Calculated properties

RbKSrWO5 (P4/nmm) was studied in r2SCAN meta-GGA, where its crystallographic density Dx equals 5.18 g/cm^3, its energy relative to competing phases equals 42 meV atom⁻¹ and its E_coh per atom equals 5.31 eV per atom. Li2ZnGeO4 (I-42m, tetragonal) (spin-restricted) was studied in r2SCAN+U, where its crystallographic density Dx equals 4.21 g/cm^3.